Computed values

Q: What does r2SCAN + SOC give for hole carriers in CuBiSrSe3 (space group P21/m, monoclinic) (remark: The undoped crystal's own electrons and holes change the coefficient by 10 μV/K or more up to 10¹⁸ per cm³ at 300 K, up to 10¹⁹ at 600 K and up to 10²⁰ at 900 K, and the second set's often at heavier doping and lower temperature too. Those values, of which some even have their sign reversed, hang on the gap, and on giving electrons and holes the same relaxation time. r2SCAN usually makes a gap too narrow. HSE06 gives these bands a gap of 0.93 eV)?
A: The thermoelectric power at 300 K and a carrier density of 1e+18 cm⁻³ is 600 uV/K, the thermoelectric power at 300 K and a carrier density of 1e+19 cm⁻³ is 434 uV/K, the thermoelectric power at 300 K and a carrier density of 1e+20 cm⁻³ is 234 uV/K and the thermoelectric power at 300 K and a carrier density of 1e+21 cm⁻³ is 21 uV/K.

Q: What does r2SCAN + SOC give for C15H13N5O2 (space group Pc, monoclinic)?
A: The VB spin splitting is 0.00 meV and the conduction-band spin splitting Δc is 0.00 meV.

Task: estimate the r2SCAN+rVV10 result for AcAsSe (space group P4/nmm, tetragonal).
Answer: energy of cohesion 4.92 eV atom⁻¹, mass density 7.66 g cm⁻³ and DFT+SOC formation energy -1.723 eV atom⁻¹

Task: estimate the r2SCAN+rVV10 with HSE06 band edges result for interstitial Li in S2I2O11 (space group P21/c) (remark: further charges may be stable).
Answer: unpaired electron count at charge +1 0.00 and unpaired electron count at charge 0 1

Task: estimate the HSE06 result for Re2MoB6 (space group R-3m, rhombohedral).
Answer: theoretical Eg 0.00 eV

Task: estimate the r²SCAN result for Pt3MgSr2Sb4 (space group P-4m2, tetragonal).
Answer: real part of the dielectric constant at a wavelength of 633 nm 1.9 and ε2 at 633 nm 8.1

Q: What does r2SCAN with HSE06 band edges give for the point defect Va_{O} in Sb3O4F (space group P21/c, monoclinic) (site 4e at 0.38 0.17 0.53, in the growth that favours it most) (remark: further charges may be stable)?
A: The defect formation energy at mid-gap is 1.50 eV.

Task: estimate the HISS result for AuMoTi2 (space group Fm-3m, cubic).
Answer: DOS within ~0.2 eV of EF 0.718 states/eV per atom and mean Fermi velocity ⟨vF⟩ 3.898 10⁵ m/s

Task: estimate the PET-OMat-S (machine-learned potential) result for FeCo3Ni4 (space group Immm).
Answer: ΔHf -0.01 eV atom⁻¹

Q: What does HSE06 give for CaAs2O6 (space group P-31m, trigonal)?
A: The theoretical smallest valence-to-conduction band separation at the same k-point is 6.01 eV.

Task: estimate the r2SCAN with HSE06 band edges result for the point defect Cu_{i} in TiCu2Te3 (space group C2/m, monoclinic).
Answer: E(0/+) - E_VBM 0.20 eV and E_CBM - E(0/+) 0.20 eV

Task: estimate the PBEsol result for PbCoFe2 (space group F-43m, cubic).
Answer: compression modulus 162 GPa